First-principles data

Calculations on PdCo5Se12 [C2/m] with r2SCAN+rVV10 yield a net magnetic moment of 0.00 μB per formula unit.
Calculations on Er4Sb3 [I-43d] with r2SCAN+rVV10 (remark: 4f moments left out) yield a total magnetic moment per formula unit of 0.00 μB.
Calculations on lithium cobalt(II) phosphate [Pnma] with r2SCAN+U yield a magnetic moment per formula unit of 0.00 μB.
Calculations on HfTi4N4 [C2/m] with r2SCAN+rVV10 yield a total spin moment per formula unit of 0.00 μB.
With GGA-PBEsol, we obtain for PbZnEr [F-43m] (remark: not the ground state) a total spin moment of 2.32 μB per formula unit.
With r²SCAN, we obtain for FePdP [Pnma] a net moment per formula unit of 0.00 μB.
With r²SCAN, we obtain for In2Pd2Ti3 [R-3m] a net moment per formula unit of 4.08 μB.
With BLYP, we obtain for FeNi3 [Fm-3m] (remark: another spin order may be lower) a total magnetic moment per formula unit of 4.36 μB.
Calculations on MnCoCu2O4 [I-4m2] with LDA+U (remark: another spin order may be lower) yield a magnetic moment of 7.33 μB/formula unit.
Calculations on VCo2O6 [P-31m] with r²SCAN yield a magnetic moment per formula unit of 1.00 μB.
Calculations on Cd2GeSiAs4 [I-4] with r2SCAN+rVV10 yield a net magnetic moment of 0.00 μB/formula unit.
Calculations on ThB4O8 [C2/c] with HSE06 yield a magnetic moment of 0.00 μB/formula unit.
Calculations on Pd2RbO4 [P2/m] with r²SCAN yield a net moment of 0.00 μB per formula unit.
With r²SCAN, we obtain for Cu2CdGeSe4 [Pmn21] a magnetic moment of 0.00 μB/formula unit.
With LDA (VWN), we obtain for VHfO4 [P4/mmm] (remark: another spin order may be lower) a magnetic moment per formula unit of 1.00 μB.
Calculations on Fe2Mn2Ge2N [C2/m] with GGA-PBEsol (remark: another spin order may be lower) yield a total magnetic moment of 4.20 μB/formula unit.
With r2SCAN+rVV10, we obtain for Pt3S2 [Pnnm] a net moment per formula unit of 0.00 μB.
Calculations on V2InO6 [C2/m] with r²SCAN (remark: other calculations of this phase find no net moment) yield a total magnetic moment of 1.00 μB/formula unit.
Calculations on GeN2 [I-4m2] with r²SCAN yield a net moment of 0.00 μB/formula unit.
With r2SCAN+rVV10, we obtain for Sn2Ru4TiZr [P4/mmm] a magnetic moment of 0.00 μB per formula unit.
With PBE+U, we obtain for V2ZrSrO8 [C2/m] a magnetic moment per formula unit of 0.00 μB.
With r²SCAN, we obtain for InPtHo [P-62m] (remark: 4f moments left out) a total spin moment per formula unit of 0.00 μB.
Calculations on CuCsS4 [P212121] with HSE06 yield a total spin moment of 0.00 μB per formula unit.
Calculations on SnVS2Se2 [P-6m2] with HSE06 (remark: another spin order may be lower) yield a total magnetic moment per formula unit of 1.26 μB.